Computed values

1. defect chalcopyrite mercury gallium telluride: r²SCAN + SOC (remark: The undoped crystal's own electrons and holes change the coefficient by 10 μV/K or more up to 10¹⁸ per cm³ at 900 K, and the second set's often at heavier doping and lower temperature too. Those values hang on the gap, and on giving electrons and holes the same relaxation time. r2SCAN usually makes a gap too narrow. HSE06 gives these bands a gap of 1.25 eV) intrinsic thermopower at 600 K -396 uV/K, intrinsic thermopower at 900 K -296 uV/K
2. Nb$_4$MoSiP$_2$ in I4/mcm, spin-orbit: if heavy: r²SCAN with the coupling to phonons Sommerfeld coefficient γ (r2SCAN, SOC-corrected where applicable) 11.27 mJ/(mol K²)
3. NiPdSb in P4/nmm: r2SCAN theoretical band gap 0.00 eV
4. CsHgBiF$_6$ in P312, (11$\bar{2}$0)-oriented surface, 9.4 Å thick: PET-MAD-S 1.6 (machine-learned potential) surface energy 0.21 J m-2